DFT results

r2SCAN meta-GGA run on Ra₂Sc₂O₅ (No. 55) finished: electrons per atom (filled shells, Sc 3d) = 1.3, band centre from the valence band top (filled shells, Sc 3d) = -2.13 eV, electrons per atom (filled shells, O 2p) = 5.2, band centre from the valence band top (filled shells, O 2p) = -1.66 eV
r2SCAN meta-GGA run on barium hexaboride (No. 221) finished: shear modulus = 139 GPa, Young's modulus = 319 GPa; vs expt.: Young's modulus 385 GPa (298 K)
r2SCAN meta-GGA run on Sc2SnS (R3m) finished: plasma frequency = 4.14 eV, rms Fermi velocity = 4.94 ×10⁵ m/s, resistivity times mean free path = 15.1 ×10⁻¹⁶ Ω m², lowest plasma frequency = 3.24 eV, highest plasma frequency = 4.53 eV, resistivity times mean free path along best axis = 13.1 ×10⁻¹⁶ Ω m²
r2SCAN meta-GGA run on Y₄Ni₄Al (No. 12) finished: width of hyperbolic range = 0.00 eV, mean interband ε2 from 800 to 2500 nm = 42